compound & space group & system & functional & remark & result \\
\hline
orthorhombic Sr$_2$GdO$_4$ (010) surface & Pbam & 15.1-Å-thick slab & HSEsol & - & largest spin moment on one atom 6.819 μB \\
orthorhombic GdScS$_3$ & Pnma & temperature: 300 K & r2SCAN & - & lattice thermal conductivity (a) 2.3 W/(m K); lattice thermal conductivity (b) 2.1 W/(m K); lattice thermal conductivity (c) 1.9 W/(m K) \\
ScFe3Ge2 & P63/mmc & - & r2SCAN & - & width of hyperbolic range 0.00 eV; mean interband ε2 from 800 to 2500 nm 34 \\
D019 Ni$_3$Sn & - & temperature: 300 K & r2SCAN & - & median free path (heat carriers) 12 nm; median speed (heat carriers) 2.5 km/s; median lifetime (heat carriers) 4.5 ps \\
cubic ordered Cs$_{0.5}$Rb$_{0.5}$PaTe$_3$ & Fm$\bar{3}$m & - & r2SCAN & - & shear modulus 20 GPa; Young's modulus 51 GPa \\
Ba12In3O4 & Im-3 & - & r2SCAN+rVV10, for the best-conducting or the mean polarisation & above a zero of ε1 at 0.37 eV that is too damped to count & energy of the lowest plasmon for the best-conducting or the mean polarisation 5.99 eV \\
tetragonal MoPd$_3$Pt$_{12}$ & P4/mmm & - & r2SCAN & - & mean Bader basin volume (Mo) 11.9 Å³; mean Bader basin volume (Pd) 13.6 Å³; mean Bader basin volume (Pt) 15.8 Å³ \\
tetragonal BeCdGe$_2$As$_4$ & I$\bar{4}$ & temperature: 300 K & r2SCAN & - & lattice thermal conductivity within one 100 nm grain (a) 6.0 W/(m K); lattice thermal conductivity within one 100 nm grain (b) 6.0 W/(m K); lattice thermal conductivity within one 100 nm grain (c) 4.1 W/(m K) \\
Cs3Ce2YS6 & C2/m & - & HSE06 & - & calculated band gap 2.79 eV \\
stannite Cu2HgSnTe4 & - & missing mercury atom (V_Hg), under the most favorable growth conditions for the defect & r2SCAN+rVV10 with HSE06 band edges & further charges may be stable & formation energy with Fermi level at valence band top (charge 0) 1.22 eV; formation energy with Fermi level at valence band top (charge -1) 1.25 eV; formation energy with Fermi level at valence band top (charge -2) 1.35 eV \\
stannite-type Cu$_2$CoSnSe$_4$ (112) surface & - & outermost layer 2.5 Se (out of 3 Se), subsurface Se, from the bulk band edges & r2SCAN & - & surface ionization energy 5.85 eV \\
BaCu2GaS4 & I-42m & neutral C interstitial, 32-atom cell & optPBE-vdW & - & density of states within about 0.4 eV of the Fermi level 0.335 states/eV per atom \\